Task: estimate the r2SCAN+rVV10 result for BiSbSeBr (#166).
Answer: mean Bader charge (Bi) 1.21 e, mean Bader charge (Sb) 0.04 e, mean Bader charge (Se) -0.68 e and mean Bader charge (Br) -0.57 e

Q: What does r2SCAN give for a (100) slab of IrPTe (roughly 10 angstroms thick, using the ordered phase's crystallographic axes)?
A: The work function is 4.89 eV.